Compound; Space group; Method; Result
PdGeO4; I4_1md, #109; r²SCAN; "unit cell volume (Z = 4) 239.5 Å³; volume per atom 9.980 Å³"
CdSn3S4; R-3m, #166; PET-MAD-S 1.6 (machine-learned potential); "conventional cell volume (hexagonal axes) 564.5 Å³; number of atoms in the cell 24"